Calculated properties

AlGa$_4$As$_5$ in Cm / MACE-MPA-0 (machine-learned potential) / volume of the conventional unit cell 471.5 Å³ / number of atoms in the cell 20
GaIn$_4$As$_5$ in Imm2 / PBEsol / volume of the conventional unit cell (20 atoms) 541.3 Å³